Crystal  Symmetry  System  Method  Result
F7SmSn  P21/c, #14  -  r2SCAN  static dielectric constant κ 6.1
AgTbTe2  P-421m, #113  300 K  r2SCAN+rVV10  frequency ω at which the normalized cumulative κ_L reaches 50% 23 cm^-1; frequency ω at which the normalized cumulative κ_L reaches 90% 83 cm^-1